First-principles data

Task: estimate the PBEsol+DMFT result for Ti4PbSiN2 (P-6m2).
Answer: largest lasting moment of a d shell in the paramagnet 0.162 μB, largest instantaneous moment of a d shell 1.577 μB and mass enhancement of the quasiparticles 1.204

Q: What does PBEsol+DMFT give for Ga2Rh4CrAl (No. 123) (pressure: 9 GPa)?
A: The largest lasting moment of a d shell in the paramagnet is 3.372 μB and the largest instantaneous moment of a d shell is 3.616 μB.

Q: What does PBEsol+DMFT give for a Cd-for-Sn substitution (Cd_{Sn}) (site 2 of 3) in Sn6Mn6Zr (No. 191) (1-in-18 replacement)?
A: The largest lasting moment of a d shell in the paramagnet is 2.419 μB and the largest instantaneous moment of a d shell is 2.915 μB.

Task: estimate the PBEsol+DMFT result for VTa2Se4 (C2/m).
Answer: largest lasting moment of a d shell in the paramagnet 2.556 μB and largest instantaneous moment of a d shell 2.842 μB

Task: estimate the PBEsol+DMFT result for CaNiO2 (P4/mmm) (at 8 GPa).
Answer: largest lasting moment of a d shell in the paramagnet 1.402 μB and largest instantaneous moment of a d shell 1.640 μB

Q: What does PBEsol+DMFT give for LaCuO3 (R-3c) (-1% biaxial strain in the (10-10) plane)?
A: The largest lasting moment of a d shell in the paramagnet is 0.108 μB, the largest instantaneous moment of a d shell is 0.941 μB and the mass enhancement of the quasiparticles is 1.314.

Q: What does PBEsol+DMFT give for AgNi3 (No. 139)?
A: The largest lasting moment of a d shell in the paramagnet is 0.395 μB, the largest instantaneous moment of a d shell is 1.019 μB and the mass enhancement of the quasiparticles is 2.725.

Q: What does PBEsol+DMFT give for AgNi6Sb (No. 187)?
A: The largest lasting moment of a d shell in the paramagnet is 0.233 μB, the largest instantaneous moment of a d shell is 1.000 μB and the mass enhancement of the quasiparticles is 1.981.

Task: estimate the PBEsol+DMFT result for a neutral S vacancy (3-fold site) in Mn4GeS8 (R-3m) (26-atom cell).
Answer: largest lasting moment of a d shell in the paramagnet 4.163 μB and largest instantaneous moment of a d shell 4.244 μB

Q: What does PBEsol+DMFT give for PdV4 (No. 69)?
A: The largest lasting moment of a d shell in the paramagnet is 0.516 μB, the largest instantaneous moment of a d shell is 2.025 μB and the mass enhancement of the quasiparticles is 1.415.

Q: What does PBEsol+DMFT give for a P-for-S substitution (P_{S}) in Ti2N2S (No. 194) (1-in-6 replacement)?
A: The largest lasting moment of a d shell in the paramagnet is 0.021 μB and the largest instantaneous moment of a d shell is 1.359 μB.

Q: What does PBEsol+DMFT give for CuLu2N3 (No. 71) (lattice fixed to that of La2CuN3)?
A: The largest lasting moment of a d shell in the paramagnet is 0.007 μB, the largest instantaneous moment of a d shell is 0.522 μB and the mass enhancement of the quasiparticles is 1.001.